YTaOs in P4/nmm by GGA-PBE => net magnetic moment 0.00 μB per formula unit
C14 Laves phase TiFe2 in P63/mmc by RPBE (remark: doubtful) => net magnetic moment 2.92 μB per formula unit
AgCrSnO4 in Imma by PBE+U => net magnetic moment 0.00 μB per formula unit
V6Si4O13F2 in P-1 by r2SCAN+rVV10 => net magnetic moment 0.00 μB per formula unit
FeBi in P-1 by r2SCAN+rVV10 (remark: the magnetic order is undecided) => net magnetic moment 2.7 μB per formula unit
V2Mn3CoGa2 in R3m by GGA-PBEsol => net magnetic moment 1.85 μB per formula unit
hexagonal MnNiSi by r²SCAN (remark: other calculations of this phase find no net moment) => net magnetic moment 2.90 μB per formula unit
Fe13Ge2 in P-1 by r²SCAN => net magnetic moment 33.44 μB per formula unit
Cu2MnTiS2Se2 in Fmm2 by GGA-PBEsol (remark: not the ground state) => net magnetic moment 5.00 μB per formula unit
Ba2Fe2N3 in Cmce by r²SCAN => net magnetic moment 0.00 μB per formula unit
SrCdSnSe4 in Ama2 by r2SCAN+rVV10 => net magnetic moment 0.00 μB per formula unit
RuSn2 in Fm-3m by r²SCAN => net magnetic moment 0.00 μB per formula unit